DFT results

We ran MACE-MPA-0 (machine-learned potential) on AlMn$_{2}$Si$_{2}$ (space group P$\bar{3}$m1) (remark: not the ground state) and found that its mean atomic volume is 13.7 A^3/atom. When Cu3Au-type Ir$_{3}$Ti is calculated with DFT-r2SCAN, the phonon cutoff frequency is 281 cm^-1, the average phonon frequency is 164 cm^-1, the first-moment Debye temperature is 315 K, the widest phononic band gap is 0 cm^-1, the ZPE is 30.6 meV per atom and the specific heat at constant volume at 298 K is 0.151 J/g·K. When Co$_{4}$GeMn$_{2}$Si (space group P4/mmm) (1/1 superlattice) is calculated with DFT (LDA), the mean atomic volume is 10.7 A^3/atom. When Zn2As2O7 (space group C2/c) is calculated with DFT-HSE06, the formation energy is -1.40 eV atom⁻¹.